Calculated properties

crystal; system; theory; work function φ [eV]; experimental value
hcp Ba; (10-10) surface, film thickness 3.8 Å; TM; 2.5; Ba (bcc, Im-3m): work function 2.5 eV (photoelectric)